DFT results

Crystal & Space group & Theory & Result \\
\hline
tetragonal SrAl$_2$S$_4$ & I-4 & DFT-PBE & unit-cell volume (Z = 2) 348.3 Å³ \\
B19 TiPt & Pmma & MACE-MPA-0 (machine-learned potential) & unit cell volume (4 atoms) 62.54 Å³ \\
FeGeAl & I4mm & DFT-r2SCAN & volume of the unit cell 78.36 Å³; number of atoms in the cell 6 \\
UZn2P2O10 & C2/m & DFT-r2SCAN & unit cell volume (Z = 2) 383.3 Å³ \\
hexagonal Eu(OH)$_3$ & P6$_3$/m & DFT-r2SCAN & unit cell volume 127.5 Å³; number of atoms in the cell 14 \\
orthorhombic ZrWSi & Pnma & DFT-PBE & volume of the unit cell 203.8 Å³; number of atoms in the cell 12 \\
Ca3LaPd4 & P4/mmm & DFT-r2SCAN & cell volume V 179.1 Å³; number of atoms in the cell 8 \\
cubic Mo$_4$Cr$_3$WMn$_4$In$_4$ & P-43m & DFT-PBEsol & conventional cell volume (16 atoms) 232.5 Å³ \\